Task: estimate the r2SCAN result for Zr₃Al [Pm3̄n].
Answer: mean atoms-in-molecules (AIM) basin volume for Zr 19.9 Å^3 and mean atoms-in-molecules (AIM) basin volume for Al 25.4 Å^3

Q: What does vdW-DF2 give for wurtzite zinc(II) sulfide?
A: The formation energy from the elements is -0.9 eV atom⁻¹.
Experimentally, ZnS (sphalerite, F-43m) has a formation enthalpy of -205.98 kJ/mol (298.15 K).